DFT results

CdI2-type SiS2 (P-3m1) | r²SCAN+rVV10 | electron density-of-states effective mass: 2.36 m_0 | m*_e along the lightest axis: 0.27 m_0 | effective electron mass m_n* in the direction of largest mass: 4.34 m_0 | energy of the next band above the CBM at the same k-point, relative to the CBM: 3.67 eV | DOS effective mass m_d* for holes: 3.98 m_0 | effective hole mass m_h* along the direction of smallest mass: 0.41 m_0
Cs2AgAlI6 (Fm-3m) | r²SCAN+rVV10 | electron density-of-states effective mass: 0.16 m_0 | m*_e along the lightest axis: 0.16 m_0 | effective electron mass m_n* in the direction of largest mass: 0.16 m_0 | energy of the next band above the CBM at the same k-point, relative to the CBM: 4.11 eV | DOS effective mass m_d* for holes: 4.53 m_0 | effective hole mass m_h* along the direction of smallest mass: 1.22 m_0
K2NiF4-type Ca2GeO4 (I4/mmm) | r²SCAN | electron density-of-states effective mass: 0.46 m_0 | m*_e along the lightest axis: 0.40 m_0 | effective electron mass m_n* in the direction of largest mass: 0.63 m_0 | energy of the next band above the CBM at the same k-point, relative to the CBM: 1.50 eV | DOS effective mass m_d* for holes: 3.01 m_0 | effective hole mass m_h* along the direction of smallest mass: 0.80 m_0
Ag2TeBr6 (R-3) | r²SCAN+rVV10 | electron density-of-states effective mass: 7.30 m_0 | m*_e along the lightest axis: 1.36 m_0 | effective electron mass m_n* in the direction of largest mass: 3.33 m_0 | energy of the next band above the CBM at the same k-point, relative to the CBM: 0.28 eV | DOS effective mass m_d* for holes: 8.28 m_0 | effective hole mass m_h* along the direction of smallest mass: 2.32 m_0
cubic perovskite MnTlCl3 | r²SCAN+U+rVV10 | electron density-of-states effective mass: 0.92 m_0 | minimum energy separation to the next conduction band for states near the CBM: 0.43 eV | m*_e along the lightest axis: 0.44 m_0 | effective electron mass m_n* in the direction of largest mass: 0.44 m_0 | energy of the next band above the CBM at the same k-point, relative to the CBM: 0.50 eV | DOS effective mass m_d* for holes: 13.23 m_0
2H-MoTe2 (P63/mmc) | r²SCAN | electron density-of-states effective mass: 1.76 m_0 | m*_e along the lightest axis: 0.51 m_0 | effective electron mass m_n* in the direction of largest mass: 0.55 m_0 | energy of the next band above the CBM at the same k-point, relative to the CBM: 0.76 eV | DOS effective mass m_d* for holes: 1.77 m_0 | effective hole mass m_h* along the direction of smallest mass: 1.07 m_0
InAgP2Se6 (R3) | r²SCAN | electron density-of-states effective mass: 0.30 m_0 | m*_e along the lightest axis: 0.18 m_0 | effective electron mass m_n* in the direction of largest mass: 0.90 m_0 | energy of the next band above the CBM at the same k-point, relative to the CBM: 1.07 eV | DOS effective mass m_d* for holes: 5.86 m_0 | effective hole mass m_h* along the direction of smallest mass: 1.31 m_0
LiZn2InO4 (lithium zinc indium oxide) (Pc) | r²SCAN | electron density-of-states effective mass: 0.27 m_0 | m*_e along the lightest axis: 0.27 m_0 | effective electron mass m_n* in the direction of largest mass: 0.29 m_0 | energy of the next band above the CBM at the same k-point, relative to the CBM: 3.28 eV | DOS effective mass m_d* for holes: 3.59 m_0 | effective hole mass m_h* along the direction of smallest mass: 2.19 m_0
MnPtO3 (manganese platinum oxide) (R3c) | r²SCAN+rVV10 | electron density-of-states effective mass: 3.34 m_0 | m*_e along the lightest axis: 1.01 m_0 | effective electron mass m_n* in the direction of largest mass: 2.86 m_0 | energy of the next band above the CBM at the same k-point, relative to the CBM: 0.67 eV | DOS effective mass m_d* for holes: 15.81 m_0 | effective hole mass m_h* along the direction of smallest mass: 5.27 m_0
Ca2InTa3O10 (calcium indium tantalum oxide) (P4/mmm) | r²SCAN | electron density-of-states effective mass: 0.89 m_0 | m*_e along the lightest axis: 0.30 m_0 | energy of the next band above the CBM at the same k-point, relative to the CBM: 0.27 eV | DOS effective mass m_d* for holes: 3.94 m_0 | effective hole mass m_h* along the direction of smallest mass: 1.16 m_0 | energy separation between the highest and second-highest valence bands at the VBM k-point: 0.81 eV
8H-ZnS (P63mc) | r²SCAN | electron density-of-states effective mass: 0.20 m_0 | m*_e along the lightest axis: 0.20 m_0 | effective electron mass m_n* in the direction of largest mass: 0.21 m_0 | energy of the next band above the CBM at the same k-point, relative to the CBM: 0.77 eV | DOS effective mass m_d* for holes: 1.88 m_0 | effective hole mass m_h* along the direction of smallest mass: 1.06 m_0; vs expt.: ZnS (hexagonal (C6v)): electron mass = 0.28 m_e (single crystal); ZnS (phase not stated): hole mass = 0.59 m_e
LiMgN (Pnma) | r²SCAN | electron density-of-states effective mass: 0.57 m_0 | m*_e along the lightest axis: 0.35 m_0 | effective electron mass m_n* in the direction of largest mass: 0.45 m_0 | energy of the next band above the CBM at the same k-point, relative to the CBM: 0.04 eV | DOS effective mass m_d* for holes: 3.03 m_0 | effective hole mass m_h* along the direction of smallest mass: 0.84 m_0